Simulation summary

Within r2SCAN, the Rh-Pt-Bi compound RhPtBi$_{2}$ [Pm, monoclinic] is found to have a lightness (L*) of 84, an a* coordinate in CIELAB color space of 1, a colour coordinate b* of 1 and a CIELAB chroma of 2.

CaPdSeO6 [P312] was studied in r2SCAN, where its phonon cutoff frequency equals 712 cm⁻¹, its highest long-wavelength LO phonon frequency ω$_{LO}$ equals 710 cm⁻¹, its mean phonon frequency equals 412 cm⁻¹, its Θ$_{D}$ from the first moment of the phonon DOS equals 790 K, its widest phononic band gap equals 76 cm⁻¹ and its zero-point energy (ZPE) equals 76.6 meV atom⁻¹.